DFT results

We ran GGA-PBEsol on Ag3Ir [P-6m2, no. 187] and found that its density is 13.55 g/cm^3, its mean distance to the closest neighbouring atom is 2.766 Å, its unit-cell edge length a is 2.766 Å, its lattice parameter c is 9.537 Å and its average of the 12 shortest interatomic distances from the Ag site is 2.822 Å.
We ran r²SCAN on ScNb7 [P4/mmm, no. 123] (no spin) and found that its density is 7.71 g/cm^3, its cohesive energy is 6.05 eV atom⁻¹ and its density of states at the Fermi level is 1.40 per eV per atom.
We ran r²SCAN on Ti2CuAl [P4/mmm, no. 123] and found that its lowest optical phonon frequency at Γ (imaginary shown as negative) is 157.8 cm⁻¹, its phonon-limited basal-plane resistivity at 300 K is 29.37 uOhm cm, its c-axis electron-phonon resistivity at 300 K is 48.36 uOhm cm, its total EPC strength λ is 0.392 and its electron mean free path at 300 K is 4.600 nm.
We ran GGA-PBEsol on Li2MgZnAs2 [P-4m2, no. 115] and found that its Hill shear modulus is 39.76 GPa, its VRH-averaged elastic modulus E is 95.79 GPa, its highest Gamma-point phonon wavenumber of the calculated cell is 406.9 cm⁻¹, its energy relative to the composition-weighted average of LiZnAs and LiMgAs in their F-43m forms is 16.80 meV per atom, its ν_VRH is 0.205 and its longitudinal wave speed cL in a polycrystal is 5.271 km s⁻¹.
We ran r²SCAN on Ca5Ir9Si4 [R-3m, no. 166] and found that its net spin moment is 0.0 μB per atom.
We ran r²SCAN on CoTeO2F2 [C2/c, no. 15] and found that its calculated k-mesh bandgap (can be wider than the actual bandgap, values under 0.1 eV given as 0) is 1.37 eV.
We ran r²SCAN+rVV10 on cubic antiperovskite Rb3OBr and found that its formation energy is -1.5 eV atom⁻¹.
When Cs2Co2O5 [P21] is calculated with r²SCAN+U, the net spin moment is 0.0 μB per atom.
When TaFeSi [Pnma, no. 62] is calculated with GGA-PBE, the density is 10.93 g/cm^3, the formation energy with respect to competing phases is -86 meV per atom, the cohesive energy is 6.49 eV atom⁻¹ and the density of states at the Fermi level is 0.82 per eV per atom.
We ran r²SCAN on ScNbNi2Sn2 [R3m] and found that its density is 7.48 g/cm^3 and its cohesive energy is 4.96 eV atom⁻¹.
When As substituting for S (site 4 of 4) in TiSn3S6Se2 [Cm] (1 in 12) is calculated with MS2, the calculated HOMO-LUMO gap is 0.000 eV.
Experiment gives LiBeAs (ZrSiS type, P4/nmm) a density of 3.41 g/cm³ (single crystal). We ran HSE on LiBeAs [F-43m, no. 216] and found that its calculated smallest direct gap is 3.43 eV, its density is 3.54 g/cm^3 and its formation energy with respect to competing phases is 74 meV per atom.